AlBC2 in R-3m | LDA | TDDFT absorption depth at 30.4 nm 40.7 nm | TDDFT absorption depth at 58.4 nm 10.3 nm | 30.4 nm reflectivity calculated with time-dependent DFT 0.90 % | 58.4 nm reflectivity calculated with time-dependent DFT 17.7 %
Rh2Os3V in P-62m | LDA | TDDFT absorption depth at 30.4 nm 16.0 nm | TDDFT absorption depth at 58.4 nm 4.0 nm | 30.4 nm reflectivity calculated with time-dependent DFT 1.19 % | 58.4 nm reflectivity calculated with time-dependent DFT 33.3 %
SiP2 in P-421m | LDA | TDDFT absorption depth at 30.4 nm 253.2 nm | TDDFT absorption depth at 58.4 nm 43.9 nm | 30.4 nm reflectivity calculated with time-dependent DFT 0.20 % | 58.4 nm reflectivity calculated with time-dependent DFT 7.9 % | ratio of the absorption depth at 30.4 nm to that at 58.4 nm 5.8
BaP8 in C2/m | LDA | TDDFT absorption depth at 30.4 nm 142.1 nm | TDDFT absorption depth at 58.4 nm 17.7 nm | 30.4 nm reflectivity calculated with time-dependent DFT 0.31 % | 58.4 nm reflectivity calculated with time-dependent DFT 10.7 % | ratio of the absorption depth at 30.4 nm to that at 58.4 nm 8.0
MgSiS4 in C2/m | LDA | TDDFT absorption depth at 30.4 nm 385.6 nm | TDDFT absorption depth at 58.4 nm 22.5 nm | 30.4 nm reflectivity calculated with time-dependent DFT 0.16 % | 58.4 nm reflectivity calculated with time-dependent DFT 6.4 % | ratio of the absorption depth at 30.4 nm to that at 58.4 nm 17.2
Cs2ReCl6 in Fm-3m | LDA | TDDFT absorption depth at 30.4 nm 154.1 nm | TDDFT absorption depth at 58.4 nm 9.5 nm | 30.4 nm reflectivity calculated with time-dependent DFT 0.36 % | 58.4 nm reflectivity calculated with time-dependent DFT 13.2 % | ratio of the absorption depth at 30.4 nm to that at 58.4 nm 16.2
MgHCl in Pnma | LDA | TDDFT absorption depth at 30.4 nm 411.0 nm | TDDFT absorption depth at 58.4 nm 21.1 nm | 30.4 nm reflectivity calculated with time-dependent DFT 0.13 % | 58.4 nm reflectivity calculated with time-dependent DFT 4.3 % | ratio of the absorption depth at 30.4 nm to that at 58.4 nm 19.5
Li4(OH)3Cl in P21/m | r²SCAN | TDDFT absorption depth at 30.4 nm 49.4 nm | TDDFT absorption depth at 58.4 nm 13.0 nm | 30.4 nm reflectivity calculated with time-dependent DFT 0.25 % | 58.4 nm reflectivity calculated with time-dependent DFT 4.1 % | ratio of the absorption depth at 30.4 nm to that at 58.4 nm 3.8
Ir15Mo3Li2 in Cmmm | r²SCAN | TDDFT absorption depth at 30.4 nm 10.9 nm | TDDFT absorption depth at 58.4 nm 3.9 nm | 30.4 nm reflectivity calculated with time-dependent DFT 2.25 % | 58.4 nm reflectivity calculated with time-dependent DFT 31.3 %